First-principles data

NaCaYF6 (space group P3), (10-10) surface
functional: r2SCAN
remark: may be polar
surface energy per unit area: 0.84 J m-2

Pd5Ge2 (space group C2/c), (20-1) surface
functional: RPBE
surface energy per unit area: 0.93 J m-2